Simulation summary

compound, space group, system, functional, formation energy of H_i⁺ at the VBM [eV]
monoclinic PbSnGe2Se4, Pm, hydrogen interstitial (H_i), "r2SCAN+rVV10, against HSE06's band edges", 0.65